monoclinic CsTeSe3 (space group P21/c) / HSE06 hybrid DFT / calculated minimum direct band gap 1.60 eV / calculated band gap in the presence of spin-orbit coupling 1.25 eV
siderite (iron carbonate) / r2SCAN0 / calculated minimum direct band gap 5.02 eV
orthorhombic Cs2CuNbSe4 (space group Fddd), after r2SCAN+rVV10 structural relaxation / DD-r2SCANH with spin-orbit coupling / calculated minimum direct band gap 3.56 eV
rock-salt magnesium sulfide (space group Fm-3m) / HSE06 hybrid DFT / calculated minimum direct band gap 4.86 eV
RbMgVCl6 (space group C2) / HSE06 hybrid DFT / calculated minimum direct band gap 3.01 eV
tetragonal ordered Mg0.5Hg0.5SiP2 (space group I-4) / GW (G₀W₀@r2SCAN) / calculated minimum direct band gap 2.35 eV / quasi-particle pole strength at the valence band top 0.77 / Z factor at the conduction band edge 0.79 / calculated band gap in the presence of spin-orbit coupling 2.31 eV / calculated min. direct gap (incl. SOC) 2.34 eV
monoclinic Gd4Se3S4 (space group C2/m) / HSE06 hybrid DFT / calculated minimum direct band gap 2.63 eV
RbKLiAs (space group R3m) / r2SCAN+rVV10 / calculated minimum direct band gap 0.59 eV